CsK3U2Te6 [C2/m] / r²SCAN+rVV10 / cell volume 939.8 Å³ / number of formula units Z 2
GaFe [R3̄m] / r2SCAN / cell volume (hexagonal axes, Z = 39) 1036 Å³
AlZn₂CaSi [Imm2] / r2SCAN / cell volume (Z = 2) 182.3 Å³
ordered Rb₀.₅K₀.₅HI₂ [I4] / PBEsol / cell volume (48 atoms) 1687 Å³